X1-Lu2SiO5 by DFT-r2SCAN → total magnetic moment per atom 0.00 μ_B/atom
ScTaAl2 (Pmmm) by DFT-r2SCAN → total magnetic moment per atom 0.00 μ_B/atom
tetragonal Y-Sc-In compound YSc2In (P4/mmm, #123) by DFT-r2SCAN → total magnetic moment per atom 0.46 μ_B/atom
tetragonal potassium cobalt oxide (K4CoO4) (P4_2/nmc, #137) by r²SCAN+U → total magnetic moment per atom 0.00 μ_B/atom